With MACE-MPA-0 (machine-learned potential), we obtain for CdIn₂O₆Si (space group P4/mmm) a cell volume of 122.6 Å³ and a number of atoms in the cell of 10.

Calculations on ordered Si₀.₅Ge₀.₅C₂N₄ (space group P4̄3m) with MS0 yield a cell volume (14 atoms) of 304.3 Å³.

Calculations on ordered Y₂NBr₂.₅Cl₀.₅ (space group Cm) with SevenNet-l3i5+D3(BJ) (machine-learned potential) yield a cell volume of 590.0 Å³, a number of atoms in the cell of 24 and a volume per atom of 24.58 Å³.

With PBEsol, we obtain for InPS4 (space group I-4) a cell volume of 286.0 Å³ and a number of formula units Z of 2.

Calculations on AsBGaSb (space group R3m) with LDA yield a cell volume (hexagonal axes, 12 atoms) of 229.3 Å³.

With SevenNet-l3i5 (machine-learned potential), we obtain for PtCo2Si6 (space group Immm) a cell volume of 247.1 Å³, a number of formula units Z of 2 and a volume per atom of 13.73 Å³.

With PBEsol, we obtain for defect chalcopyrite Ga₂S₄Zn a cell volume of 285.7 Å³ and a number of atoms in the cell of 14.

With PET-OMat-S (machine-learned potential), we obtain for TaCu (space group P4/mmm) a cell volume of 30.15 Å³ and a number of atoms in the cell of 2.

Calculations on CdI2-type VBr2 (space group P-3m1) with HSE06+D3 (remark: not the ground state) yield a cell volume (Z = 1) of 79.74 Å³ and a volume per atom of 26.58 Å³.

Calculations on Pd4Ag5 (space group Immm) with PBEsol yield a cell volume (18 atoms) of 281.1 Å³.

With PET-OMAD-S (machine-learned potential), we obtain for ordered TiMo₀.₅W₀.₅Ge₂Si₂ (space group C222) a cell volume (24 atoms) of 342.9 Å³.

With MACE-MPA-0 (machine-learned potential), we obtain for A-type Ce₂O₃ a cell volume (Z = 1) of 76.22 Å³ and a volume per atom of 15.24 Å³.

With r²SCAN+rVV10, we obtain for CoSe₅Ta (space group Cmcm) a cell volume (Z = 4) of 582.6 Å³ and a volume per atom of 20.81 Å³.

With r²SCAN, we obtain for AlGe₂LaO₉Sr₂ (space group C2/c) a cell volume (60 atoms) of 942.6 Å³.

With PET-OMat-S (machine-learned potential), we obtain for AsGaIn₂P₂ (space group I4̄m2) a cell volume (Z = 2) of 305.6 Å³.

Calculations on kesterite Cu₂GeTe₄Zn with HISS yield a cell volume (Z = 2) of 434.5 Å³.

Calculations on ordered Hf₀.₅Ti₀.₅Te₃ (space group Pm) with r²SCAN+D3(BJ) yield a cell volume (8 atoms) of 225.0 Å³.

Calculations on InK₂LuO₄ (space group P2/m) with r²SCAN+D3(BJ) yield a cell volume of 117.4 Å³ and a number of formula units Z of 1.

With r²SCAN+rVV10, we obtain for Au₃La₂Pd₇ (space group R3m) a cell volume (hexagonal axes) of 657.4 Å³ and a number of formula units Z of 3.

With r²SCAN+D4, we obtain for InTe (space group P-6m2) a cell volume (Z = 4) of 290.5 Å³.

With PBE+D3(BJ), we obtain for Mo₂NbS₈W (space group Imm2) a cell volume (Z = 2) of 422.4 Å³ and a volume per atom of 17.60 Å³.

With PBE, we obtain for rock-salt BaO (space group Fm-3m) a cell volume of 173.2 Å³, a number of formula units Z of 4 and a volume per atom of 21.65 Å³.

With MEAM (force field), we obtain for fcc Ca (space group Fm3̄m) a cell volume of 173.8 Å³, a number of atoms in the cell of 4 and a volume per atom of 43.45 Å³.

Calculations on AgCo₂Mg₂Zn₅ (space group P4/mbm) with r²SCAN yield a cell volume (20 atoms) of 299.0 Å³.